1. Cr3MoO8 (space group Immm): PBE+U magnetic moment 8.00 μB per formula unit
2. FeOI (space group Pmmn): r2SCAN+rVV10 magnetic moment 0.00 μB per formula unit
3. ScNiSi (space group Pnma): r²SCAN magnetic moment 0.00 μB per formula unit
4. Sr15Cu(O2)16 (space group C2/m): r2SCAN0 (remark: the magnetic order is undecided) magnetic moment 1.00 μB per formula unit
5. Fe4Ni3 (space group C2/m): RPBE (remark: another spin order may be lower) magnetic moment 12.43 μB per formula unit
6. B2 PdMn (space group Pm-3m): LDA (VWN) (remark: not the ground state) magnetic moment 4.45 μB per formula unit
7. pyrite-type manganese diselenide (space group Pa-3): MS2 (remark: in its own antiferromagnetic order) magnetic moment 0.00 μB per formula unit
8. CoRuPt2Ni4 (space group Pmmm): DFT-LDA (remark: another spin order may be lower) magnetic moment 2.21 μB per formula unit
9. RbB4N4 (space group P-6m2): r²SCAN magnetic moment 0.00 μB per formula unit
10. ZnMnIn2O6 (space group R3): r2SCAN+U magnetic moment 3.0 μB per formula unit
11. NiTaTe2 (space group Pmna): GGA-PBE magnetic moment 0.00 μB per formula unit
12. Mn2CoIn (space group Imm2): r²SCAN magnetic moment 0.00 μB per formula unit
13. Y4BiTiTe4 (space group I4/m): r²SCAN magnetic moment 0.00 μB per formula unit
14. AgInSeS (space group Cc): r2SCAN+rVV10 magnetic moment 0.00 μB per formula unit
15. Ba2YInSe5 (space group Cmc21): r2SCANh magnetic moment 0.00 μB per formula unit
16. LaCoGe3 (space group I4mm): vdW-DF-cx magnetic moment 0.00 μB per formula unit
17. Co7Te3O20 (space group P2/m): r2SCAN+U magnetic moment 1.00 μB per formula unit
18. Cd4B6O12S (space group I-43m): r²SCAN magnetic moment 0.00 μB per formula unit
19. ScIrAl (space group Pnma): r²SCAN magnetic moment 0.00 μB per formula unit
20. RbGdZnS3 (space group Cmcm): r2SCAN+rVV10 magnetic moment 0.00 μB per formula unit
21. Ba3Co4Ge16 (space group I4/mmm): GGA-PBE magnetic moment 0.00 μB per formula unit
22. Ba4La8Fe8O29 (space group P2): r2SCAN+U (remark: the magnetic order is undecided) magnetic moment 2.00 μB per formula unit
23. Ti3SbTe3 (space group P63/m): r2SCAN+rVV10 magnetic moment 0.97 μB per formula unit
24. D022 VPd3 (space group I4/mmm): revTPSS (remark: not the ground state) magnetic moment 0.52 μB per formula unit